With r2SCAN+D3(BJ), we obtain for 1T-NbSe2 in P-3m1 a unit-cell volume (3 atoms) of 65.35 Å³.